{"compound": "fluorite-type NiSi2(111)/monoclinic MgV2O6(001)", "method": "r2SCAN+rVV10 with HSE06 band edges", "remark": "this method failed a lab check: a barrier's change between two metals on one substrate", "n-type Schottky barrier [eV]": 0.51, "p-type Schottky barrier [eV]": 3.47}
{"compound": "CrB-type NiB(010)/tetragonal AlGaAs2(100) [zincblende (110)]", "method": "r2SCAN+rVV10 with HSE06 band edges", "remark": "this method failed a lab check: a barrier's change between two metals on one substrate", "n-type Schottky barrier [eV]": 1.31, "p-type Schottky barrier [eV]": 0.44}
{"compound": "cubic Co2MnSi(110)/hexagonal Si3N4(10-10)", "method": "r2SCAN+rVV10 with HSE06 band edges", "remark": "this method failed a lab check: a barrier's change between two metals on one substrate", "n-type Schottky barrier [eV]": 3.75, "p-type Schottky barrier [eV]": 2.04}
{"compound": "CsCl-type ThTe(110)/hexagonal LiO(11-20)", "method": "r2SCAN+rVV10 with HSE06 band edges", "remark": "this method failed a lab check: a barrier's change between two metals on one substrate", "n-type Schottky barrier [eV]": 0.621, "p-type Schottky barrier [eV]": 3.74}
{"compound": "Pnma Ni2Si(001) on F-43m AlSb(110)", "method": "r2SCAN+rVV10 with HSE06 band edges", "remark": "this method failed a lab check: a barrier's change between two metals on one substrate", "n-type Schottky barrier [eV]": 0.865, "p-type Schottky barrier [eV]": 0.689}
{"compound": "P-3m1 TiSe2(0001) on F-43m ZnS(110)", "method": "r2SCAN+rVV10 with HSE06 band edges", "remark": "this method failed a lab check: a barrier's change between two metals on one substrate", "n-type Schottky barrier [eV]": 2.11, "p-type Schottky barrier [eV]": 1.29}
{"compound": "film of Mg on BP(001)", "method": "r2SCAN with HSE06 band edges", "remark": "this method failed a lab check: a barrier's change between two contacts on one III–V crystal; this method failed a lab check: a barrier's change between two nitrides or other such compounds on Si or Ge", "n-type Schottky barrier [eV]": 0.646, "p-type Schottky barrier [eV]": 1.30}
{"compound": "a-Sc0.7Ca0.3O1.16N0.13 on a GaN substrate", "method": "r2SCAN with hybrid band edges", "remark": "a learned potential made the glass; this method failed a lab check: barrier for electrons", "electron injection barrier [eV]": 1.467}